* AgPd$_7$ (space group Fm$\bar{3}$m): r2SCAN meta-GGA saturation magnetization 0.19 T, spin polarization P at the Fermi energy -36 %
* KAlF$_4$(001) [P4/mbm]/Bi$_{12}$SiO$_{20}$(100) [I23] heterointerface: r²SCAN+rVV10 with HSE06 band edges VBO (film − the substrate) -2.54 eV, CBO (film − the substrate) 3.79 eV
* Hg$_2$SeTe$_3$Zn$_2$ (space group Pm): HSE06 hybrid DFT (remark: doubtful) calculated widest gap in the density of states around E$_F$ 0.461 eV
* BCMg$_2$ (space group R3m), spin-orbit: if heavy: r²SCAN with the coupling to phonons linear specific heat coefficient γ$_{el}$ (r2SCAN, incl. any SOC correction) 3.50 mJ/(mol K²)
* post-perovskite CaO$_3$Pt: HSE06 hybrid DFT (remark: doubtful: it includes the strain energy of another functional's geometry) heat of formation -1.65 eV atom⁻¹
* skutterudite BaRu$_4$Sb$_{12}$(100) surface, slab: large: RPBE E$_{ad}$ of C using RPBE 2.91 eV, E$_{ad}$ of O using RPBE 0.36 eV, ΔE_C* − ΔE_O* (RPBE) 2.55 eV
* monolayer WSi2N4 on RuAl(110): r²SCAN+rVV10 with HSE06 band edges (remark: this method failed a lab check: a barrier's change between two contacts, against spectra) n-SBH 1.24 eV, p-SBH 1.45 eV
* amorphous Nb63Zr22Ti10Si5 oxide: r2SCAN meta-GGA (remark: a learned potential made the glass) static dielectric constant 21.077
* Sn5Te4S (space group R3m): r²SCAN+rVV10 N(E$_F$) with SOC 0.001 per eV per atom
* monoclinic Al$_{13}$Fe$_4$: r²SCAN0 heat of formation -0.09 eV atom⁻¹
* BiGaO$_3$ (space group Cm): AM05 direction-averaged hole mass m$_h$ (harmonic mean) 0.918 mₑ
* AcAgBr$_6$Rb$_2$ (space group P2$_1$/c): r²SCAN+rVV10 energy above the hull (EAH) 67 meV per atom, cohesive energy per atom 3.56 eV atom⁻¹, density ρ 4.59 g cm⁻³, ΔH$_f$ (incl. SOC) -1.797 eV atom⁻¹
* Zn(C2NF3)2(AsF6)2 (space group P21/c): r²SCAN+rVV10 stacking period per layer in the parent crystal 10.66 Å, nearest atom-pair distance across the interlayer gap 2.71 Å
* O$_6$PtRbTe (space group P312): r2SCAN meta-GGA main component V$_{zz}$ of the EFG tensor at Rb -6.99 ×10²¹ V/m², Rb-site field-gradient asymmetry parameter 0.11, magnitude of the Rb quadrupole coupling constant 22.6 MHz, highest Rb NQR frequency 11.3 MHz, main component V$_{zz}$ of the EFG tensor at Te 10.8 ×10²¹ V/m², Te-site field-gradient asymmetry parameter 0.22
* Ge$_2$NiSr (space group Cmcm): r2SCAN meta-GGA Sr a-axis RMS displacement at 298 K 0.085 Å, r.m.s. amplitude of vibration of strontium parallel to the b axis at 298 K 0.086 Å, u$_{rms}$ of Sr along c at 298 K 0.085 Å, Ni a-axis RMS displacement at 298 K 0.095 Å, r.m.s. amplitude of vibration of nickel parallel to the b axis at 298 K 0.087 Å, u$_{rms}$ of Ni along c at 298 K 0.085 Å
* Al$_4$As$_2$O$_9$ (space group Pbam), n-type conduction: r²SCAN+SOC Seebeck coefficient α for a doping density of 1e+18/cm³ at 300 K -475 uV/K, Seebeck coefficient α for a doping density of 1e+19/cm³ at 300 K -280 uV/K, Seebeck coefficient α for a doping density of 1e+20/cm³ at 300 K -111 uV/K, Seebeck coefficient α for a doping density of 1e+21/cm³ at 300 K -28 uV/K
* wurtzite GaN (space group P63mc), W on Ga's site: HSE06 hybrid DFT (remark: further charges may be stable) zero-phonon transition energy for electron capture by the q = +3 defect 1.76 eV, relaxation energy E$_{rel}$ (electron capture, initial charge +3) 0.59 eV, mean phonon energy of the q → q − 1 electron-capture transition with q = +3 92 meV, lower bound on the HR factor for electron capture at charge +3 6.4, classical electron capture barrier ΔE$_b$ (initial charge +3) 0.58 eV, photoluminescence peak energy for radiative recombination of a conduction-band electron with the defect in charge state +3 1.17 eV
* SrPdAu4In (space group I-4m2): r2SCAN meta-GGA N(E$_F$) with SOC 0.45 per eV per atom
* O$_4$PbPt (space group I4$_1$md): r2SCAN meta-GGA (remark: without LO-TO splitting) highest optical phonon frequency at Γ 732 1/cm
* K2CuAsBr6 (space group Fm-3m): r²SCAN+rVV10 mean atomic volume 28.5 Å3/atom
* Br$_2$PuS$_2$ (space group C2/m): r²SCAN+rVV10 energy above the hull (EAH) 22 meV per atom, cohesive energy per atom 3.95 eV atom⁻¹, density ρ 5.30 g cm⁻³, ΔH$_f$ (incl. SOC) -1.388 eV atom⁻¹
* La$_6$NTe$_5$ (space group C2/m): r²SCAN+rVV10 per-atom electron population of the occupied La(5d) states 2.0, lanthanum 5d band centre (filled states only, Fermi level at zero) -2.68 eV, per-atom electron population of the occupied La(4f) states 0.2, lanthanum 4f band centre (filled states only, Fermi level at zero) -2.24 eV, per-atom electron population of the occupied N(2p) states 4.0, nitrogen 2p band centre (filled states only, Fermi level at zero) -3.00 eV
* Sc4N2O3 (space group C2/m): r2SCAN meta-GGA lowest Γ-point phonon frequency excluding acoustic modes (imaginary reported as negative) 148.8 1/cm, one-third of the trace of the high-frequency dielectric tensor 5.399, n$_∞$ (orientational average) 2.324
* Cu2ZnGeTe2S2 (space group Pmn21): r²SCAN+rVV10 mean atomic volume 22.3 Å3/atom
* Ta13W3 (space group Amm2): r2SCAN meta-GGA density of states at the Fermi level 1.05 per eV per atom
* Cl$_4$HgTi$_2$ (space group C2/m), 0.5 GPa: rVV10 lowest Γ-point phonon frequency excluding acoustic modes (imaginary reported as negative) 11.25 1/cm
* BaPt$_2$Zn$_2$ (space group I4/mmm): r2SCAN meta-GGA density ρ 10.46 g cm⁻³, cohesive energy per atom 3.97 eV atom⁻¹, electronic density of states at the Fermi level N(E$_F$) 0.339 per eV per atom
* CdZn3S4 (space group P-43m): AMSET without the carriers' screening of phonons (r²SCAN's bands fitted to HSE06's, with spin-orbit coupling) relative contribution of polar optical phonons to hole scattering in the pure crystal at 900 K 92 %, thermoelectric power factor (PF) anisotropy ratio, best/worst axis, with hole doping optimized for the best axis (AMSET, T = 900 K) 1.0, peak thermoelectric power factor (PF) for holes along the most favorable axis calculated with AMSET at 900 K 22.7 μW/(cm K²), p-type conductivity at p = 10¹⁹ cm⁻³ and 900 K (AMSET) 8 S/cm, μ$_h$ (p = 10¹⁹ cm⁻³, 900 K, AMSET) 5 cm2/V·s
* ClF$_3$Sn$_2$ (space group P2$_1$3): r2SCAN meta-GGA electron polaron coupling constant α 6.27, mean longitudinal optical phonon energy 30 meV
* B-O$_5$V$_2$ (space group C2/c): r2SCAN meta-GGA total (electronic + ionic) dielectric constant 91.2; vs experimental value: O5V2 (Pmmn): static permittivity 13.8
* BrHIY (space group P$\bar{3}$m1): r²SCAN+D3(BJ) heat of formation -1.75 eV atom⁻¹
* O$_4$SbY (space group I4$_1$/a): DFT (PBEsol) mean atomic volume 12.4 Å3/atom